First-principles data

Within r2SCAN, VMnGa$_{5}$ [Cmmm, no. 65] is found to have a quadrupole coupling size (Mn) of 43.8 MHz and a highest NQR line (Mn) of 12.5 MHz.
The (001) face of Zr$_{2}$O [Pnnm, no. 58] (9.6 Å film) was studied in HSEsol, where its theoretical band gap equals 0.00 eV.
Lu$_{2}$NiSn$_{6}$ [Cmmm, no. 65] was studied in r2SCAN, where its interband ε2 (3 eV) equals 18 and its interband ε2 (5 eV) equals 7.5.
A neutral Al vacancy (site 4 of 5) in Sr2Al7Si [P-4m2] (40-atom cell) was studied in r2SCAN, where its mean outward shift of the defect site's first shell of neighbours equals -0.318 Å and its largest shift of a host atom equals 0.626 Å.
Rb$_{3}$MnSc$_{3}$S$_{8}$ [R$\bar{3}$m, no. 166] was studied in r²SCAN+rVV10, where its distance to the next valence band of its spin equals 0.00 eV.
Ca$_{5}$Ga$_{4}$Sn [P4/mmm, no. 123] was studied in HSE06, where its volume equals 25.6 Å³ per atom.
Within r²SCAN+rVV10, C$_{36}$H$_{28}$CuN$_{2}$O$_{2}$ [P$\bar{1}$, no. 2] is found to have an energy above hull of 179 meV/atom, a cohesive energy of 5.29 eV/atom and a density of 1.48 g/cm³.
A neutral Nb vacancy in NbRuCoNi [Pmmm, no. 47] (32-atom cell, from the pure elements) was studied in r2SCAN (remark: doubtful: it includes the strain energy of another functional's geometry), where its formation energy equals 3.48 eV.
Within r²SCAN+U+rVV10, TlAgFe$_{2}$Cl$_{8}$ [R$\bar{3}$, no. 148] is found to have a largest spin moment within a sphere of 3.87 μB.
Ba$_{2}$BN$_{2}$F [Pnma, no. 62] was studied in r2SCAN, where its field gradient Vzz (B) equals -3.41 ×10²¹ V/m², its field gradient's asymmetry (B) equals 0.01, its quadrupole coupling size (B) equals 3.34 MHz, its highest NQR line (B) equals 1.67 MHz, its field gradient Vzz (F) equals 0.41 ×10²¹ V/m² and its field gradient's asymmetry (F) equals 0.43.
Within r2SCAN, HfNiPtZn [I$\bar{4}$m2, no. 119] is found to have a field gradient's asymmetry (Hf) of 0.00, a field gradient Vzz (Ni) of -4.61 ×10²¹ V/m² and a field gradient's asymmetry (Ni) of 0.00.
Free carriers (electrons) in AuCdSb [F$\bar{4}$3m, no. 216] was studied in r²SCAN+SOC (remark: The undoped crystal's own electrons and holes change the coefficient by 10 μV/K or more up to 10²¹ per cm³ at 300 K, up to 10²¹ at 600 K and up to 10²¹ at 900 K, and the second set's often at heavier doping and lower temperature too. Those values, of which some even have their sign reversed, hang on the overlap, and on giving electrons and holes the same relaxation time. r2SCAN can close a real gap. HSE06 gives these bands no gap), where its highest power factor over relaxation time (300 K) equals 0.14 ×10¹⁰ W/(m K² s), its highest power factor over relaxation time (600 K) equals 0.29 ×10¹⁰ W/(m K² s) and its highest power factor over relaxation time (900 K) equals 0.65 ×10¹⁰ W/(m K² s).
HgCrBr$_{3}$ [R$\bar{3}$, no. 148] was studied in r²SCAN+U+rVV10, where its energy above hull equals 82 meV/atom, its density equals 5.32 g/cm³ and its formation energy with spin-orbit coupling equals -0.695 eV/atom.
Within HSE06, the (10-1) surface of Sr2PtHfO6 [P21/c] (ending in 2 O over O, from the bulk band edges) is found to have a surface ionization energy of 6.21 eV.
Within r2SCAN, a neutral P vacancy in BaCu8P4 [I4/m] (P-rich) is found to have a formation energy of 1.90 eV.
Within r2SCAN, MgTiTeO$_{6}$ [P$\bar{3}$1c, no. 163] is found to have a highest phonon frequency of 760 cm-1, a highest longitudinal phonon frequency at gamma of 760 cm-1, a mean phonon frequency of 406 cm-1, a Debye temperature of the mean phonon frequency of 780 K, a widest phonon gap of 10 cm-1 and a zero point energy of 75.6 meV/atom.
Within r²SCAN+SOC, K$_{2}$CrBr$_{4}$ [P4/mmm, no. 123] is found to have a magnetic anisotropy constant of 0.24 MJ/m³ and a magnetic anisotropy energy of 0.35 meV per magnetic atom.
a film of FeNi$_{3}$(100) [Pm$\bar{3}$m] on ZrO$_{2}$(100) [P4$_{2}$/nmc], lattice match 3 was studied in r²SCAN+rVV10 (remark: this method failed a lab check: work of separation), where its work of separation equals 1.84 J/m².
Within r²SCAN+U, InMoO₄Zn [Imma] (at 600 K) is found to have a frequency below which heat is carried in 100 nm grains (50%) of 74 cm-1 and a frequency below which heat is carried in 100 nm grains (90%) of 180 cm-1.
B2 OsAl was studied in r2SCAN, where its mean Bader charge (Os) equals -2.25 e and its mean Bader charge (Al) equals 2.25 e.
Hf$_{3}$C$_{2}$O [C2/m, no. 12] was studied in r2SCAN, where its resistivity at 300 K equals 24.4 μΩ cm.
Within HSE06, the As-As pair (As$_{\mathrm{Ge}}$–As$_{\mathrm{Ge}}$) in argutite (GeO$_{2}$) is found to have a binding energy (positive if they attract) (As_Ge(+1) + As_Ge(+1) → As_Ge–As_Ge(+2)) of -0.33 eV and a binding energy (positive if they attract) (As_Ge(-1) + As_Ge(+1) → As_Ge–As_Ge(0)) of 0.65 eV.
The (01$\bar{1}$2) face of AuGaO$_{2}$ [R$\bar{3}$m, no. 166] (outermost layer O, subsurface AuGa) was studied in r2SCAN, where its filled surface states above valence top equals 0.11 eV and its tensile surface stress averaged over directions equals 1.9 N/m.
Pd$_{8}$Al [I4/mmm, no. 139] was studied in r2SCAN, where its elastic constant (C11) equals 271 GPa, its elastic constant (C12) equals 113 GPa, its elastic constant (C13) equals 170 GPa, its elastic constant (C33) equals 217 GPa, its elastic constant (C44) equals 79.0 GPa and its elastic constant (C66) equals 22.9 GPa.
Within r2SCAN, Sr2Pt5Ga4 [Fmmm] is found to have a states at Fermi level with spin-orbit coupling of 0.32 per eV per atom.
Within r2SCAN, amorphous Si71Al29 oxynitride with 33% N (remark: a learned potential made the glass) is found to have a static dielectric constant of 6.461.
Within r2SCAN, Ti$_{3}$GaCN [P$\bar{3}$m1, no. 164] is found to have a field gradient Vzz (Ga) of -15.1 ×10²¹ V/m², a field gradient's asymmetry (Ga) of 0.00, a quadrupole coupling size (Ga) of 62.3 MHz, a highest NQR line (Ga) of 31.2 MHz, a field gradient Vzz (C) of 0.48 ×10²¹ V/m² and a field gradient's asymmetry (C) of 0.00.
Ba$_{2}$BiInSe$_{5}$ [Cmc2$_{1}$, no. 36] was studied in r²SCAN+rVV10 and r²SCAN, where its electron Frohlich coupling equals 1.23, its electron polaron binding equals 23 meV, its electron polaron mass equals 0.30 m_e, its hole Frohlich coupling equals 2.12, its hole polaron binding equals 40 meV and its hole polaron mass equals 1.1 m_e.
Within PBEsol+SOC, NbW$_{5}$ [Cmmm, no. 65] is found to have a resistivity at 300 K (a) of 4.8 μΩ cm, a resistivity at 300 K (b) of 5.3 μΩ cm and a resistivity at 300 K (c) of 5.0 μΩ cm.
amorphous Si$_{0.13}$B$_{0.675}$N$_{0.195}$:H (23 at.% H, mass density 2.345 g cm⁻³) was studied in r2SCAN (remark: a learned potential made the glass), where its static dielectric constant equals 11.253.
Within r²SCAN+rVV10, Tl$_{2}$AgBr$_{2}$Cl [Cmc2$_{1}$, no. 36] is found to have a theoretical layer band gap of 3.13 eV, a theoretical layer least direct gap of 3.14 eV and a theoretical layer band gap with spin-orbit coupling of 2.75 eV.
Bi$_{2}$HfO$_{4}$S [P2$_{1}$/c, no. 14] was studied in r²SCAN+rVV10, where its electrons' distance to the next band at their edge equals 0.52 eV, its holes' least distance to the next band, among the states near their edge equals 0.00 eV, its hole mass in the lightest direction equals 0.51 mₑ, its hole mass in the heaviest direction equals 25.68 mₑ, its distance from the holes' edge to the other spin's equals 0.00 eV and its holes' distance to the next band at their edge equals 0.05 eV.